Simulation summary

1. hocartite (Ag2FeS4Sn): r2SCAN meta-GGA silver electric field gradient (V_zz) -4.74 ×10²¹ V/m², η of the EFG at Ag 0.00, iron electric field gradient (V_zz) -12.4 ×10²¹ V/m², η of the EFG at Fe 0.03, tin electric field gradient (V_zz) 2.98 ×10²¹ V/m², η of the EFG at Sn 0.04
2. CuAuAl (space group I4mm): r2SCAN meta-GGA copper electric field gradient (V_zz) -3.13 ×10²¹ V/m², η of the EFG at Cu 0.00, magnitude of C_Q(Cu) 16.7 MHz, highest ν_NQR(Cu) 8.33 MHz, aluminum electric field gradient (V_zz) -0.76 ×10²¹ V/m², η of the EFG at Al 0.00